r2SCAN with spin–orbit coupling predicts that Sc₃Fe₇Co₂ (space group #166) has a m_orb(Co) for M ∥ c of 0.079 μB and a m_orb(Co) for M ∥ a of 0.061 μB.